Simulation summary

Cu2TlF8 [No. 97] / r2SCAN / total spin moment 1.00 μB/formula unit
ZnCoGeS4 [I-42m] / r2SCAN / total spin moment 0.00 μB/formula unit
Cu2RhO2F [P2/m] / r2SCAN / total spin moment 0.00 μB/formula unit
CoIrScGe [No. 216] / SCAN+rVV10 (remark: another spin order may be lower) / total spin moment 1.05 μB/formula unit